DFT results

| Formula | Space group | Case | Functional | Result |
|---|---|---|---|---|
| YbTl3 | Pm-3m | (111) surface, 5.4 Å film | r2SCAN | mean nearest-neighbor separation 3.230 angstrom; film thickness measured between the outermost atomic centers 2.890 angstrom; closest atom–atom distance 3.225 angstrom |
| MnGa2S4 | I-4, tetragonal | ε_biax = +3% in the (001) plane, all other strains zero | HSE06 | mean nearest-neighbor separation 2.327 angstrom; shortest Ga–X distance (X in the first shell) 2.297 angstrom; distance from Ga to its farthest first-shell neighbor 2.312 angstrom |
| K2PbCl4 | C2/m, monoclinic | ε_biax = +1.6% in the (001) plane, all other strains zero | HSE06 | mean nearest-neighbor separation 3.002 angstrom; shortest Cl–X distance (X in the first shell) 2.844 angstrom; distance from Cl to its farthest first-shell neighbor 3.330 angstrom |
| AlSb | P4_2/mnm, tetragonal | (100) face, film 15.0 angstroms in thickness | PBEsol | mean nearest-neighbor separation 2.648 angstrom; film thickness measured between the outermost atomic centers 11.31 angstrom; closest atom–atom distance 2.601 angstrom |